Simulation summary

## Ca2Pd3ZnAs4 (space group P-4m2)
r²SCAN results
volume of the unit cell (Z = 1): 191.6 Å³
volume per atom: 19.16 Å³

## CdHgZnSe3 (space group P3m1, No. 156)
PET-MAD-S 1.6 (machine-learned potential) results
volume of the unit cell (6 atoms): 162.1 Å³

## L10 NiCu (space group P4/mmm, No. 123)
LDA results
volume of the unit cell: 20.76 Å³
number of atoms in the cell: 2

## HgMnTe2 (space group P-3m1, No. 164)
PBEsol results
cell volume: 102.7 Å³
number of atoms in the cell: 4

## RbNaHg2Br6 (space group R-3, No. 148)
HSE06 results
unit-cell volume (hexagonal axes): 1139 Å³
number of atoms in the cell: 30

## InAu2Al (space group P4/mmm, No. 123)
PBEsol results
unit-cell volume (4 atoms): 72.35 Å³

## NiAl3 (space group C2/m, No. 12)
PBEsol results
conventional cell volume: 111.4 Å³
number of formula units Z: 2

## α-LiMgP
PET-OMAD-S (machine-learned potential) results
unit cell volume: 212.6 Å³
number of atoms in the cell: 12

## Ca2TaTiO6 (space group Fm-3m, No. 225)
PBEsol results
volume of the unit cell (Z = 4): 481.8 Å³

## rock-salt BaTe (space group Fm-3m, No. 225)
MACE-MPA-0 (machine-learned potential) results
volume of the conventional unit cell (Z = 4): 355.3 Å³

## NaLiHg2Cl6 (space group R-3, No. 148)
r2SCAN+rVV10 results
conventional cell volume (hexagonal axes): 699.9 Å³
number of formula units Z: 3

## Zr4GaSi (space group I422, No. 97)
HISS results
unit cell volume: 237.9 Å³
number of formula units Z: 2

## InGa2AlSb4 (space group Amm2, No. 38)
MACE-MPA-0 (machine-learned potential) results
cell volume (16 atoms): 501.4 Å³
volume per atom: 31.34 Å³

## Cd2LaZn3 (space group P6/mmm)
PET-OMat-S (machine-learned potential) results
unit cell volume: 127.0 Å³
number of formula units Z: 1

## Cu3TeF8 (space group C222)
PBEsol results
unit cell volume: 361.6 Å³
number of atoms in the cell: 24

## LiPuF6 (space group R-3, No. 148)
r2SCAN+U results
volume of the conventional unit cell (hexagonal axes, Z = 3): 330.5 Å³
volume per atom: 13.77 Å³

## InGaSbAs (space group R3m, No. 160)
vdW-DF-C09 results
volume of the unit cell (hexagonal axes, 12 atoms): 351.8 Å³

## CoAsO4 (space group I41md, No. 109)
r2SCAN+U results
volume of the unit cell (24 atoms): 214.6 Å³

## CaFeAsO5 (space group P-1)
r2SCAN+U results
unit cell volume: 182.2 Å³
number of formula units Z: 2

## AgCuO2 (space group C2/m, No. 12)
r²SCAN results
unit-cell volume: 96.08 Å³
number of atoms in the cell: 8

## SbAsTeSe2 (space group Cm, No. 8)
LDA results
unit cell volume: 520.0 Å³
number of formula units Z: 4

## Sr2HfBiO6 (space group C2/m)
SevenNet-0 (machine-learned potential) results
cell volume V (Z = 2): 302.1 Å³

## CuFeCl4 (space group C2221, No. 20)
r2SCAN+U+rVV10 results
cell volume (Z = 8): 1019 Å³

## Mg3Zr12Ti (space group P4/mmm, No. 123)
r²SCAN results
cell volume V (Z = 1): 357.8 Å³